Simulation summary

| formula | space group | theory | result |
|---|---|---|---|
| Li2FeSiO4 | Pnma | r²SCAN+U shifted to the HSE06 gap | n (E ∥ a, λ = 589 nm) 1.71; n (E ∥ b, λ = 589 nm) 1.72; refractive index for 589 nm light polarised parallel to the c-axis 1.72 |
| Cs2TeF6 | P-3m1 | r²SCAN shifted to the HSE06 gap | ordinary refractive index at 589 nm 1.66; refractive index for 589 nm light polarised parallel to the c-axis 1.65 |
| C10H13AgO2S2 | P-1 | r²SCAN+rVV10 shifted to the HSE06 gap | refractive index at 589 nm in a direction 31° from the b axis 1.65; refractive index at 589 nm at 14° to the c axis 1.88; refractive index for 589 nm light polarised at an angle of 7° to the a-axis 1.93 |
| CsNaLiP | R3m | r²SCAN+rVV10 shifted to the HSE06 gap | ordinary refractive index at 589 nm 2.91; refractive index for 589 nm light polarised parallel to the c-axis 3.28 |
| Bi2O2(SeO4) | Ccce | r²SCAN shifted to the HSE06 gap+SOC | n (E ∥ a, λ = 589 nm) 2.38; n (E ∥ b, λ = 589 nm) 2.32; refractive index for 589 nm light polarised parallel to the c-axis 2.38 |
| Cu(NO3)2·6H2O | P-1 | r²SCAN+rVV10 shifted to the HSE06 gap | refractive index at 589 nm nearly normal to the ab plane 1.44; refractive index for 589 nm light polarised at an angle of 7° to the a-axis 1.58; refractive index at 589 nm in a direction 3° from the b axis 1.62 |
| Pt5In2S6 | P21/c | r²SCAN shifted to the HSE06 gap | n (E ∥ b, λ = 589 nm) 3.68; refractive index at 589 nm nearly normal to the ab plane 3.84; refractive index for 589 nm light polarised at an angle of 6° to the a-axis 4.25 |
| Cs2CuHgF6 | I4/mmm | r²SCAN shifted to the HSE06 gap | ordinary refractive index at 589 nm 1.62; refractive index for 589 nm light polarised parallel to the c-axis 1.66 |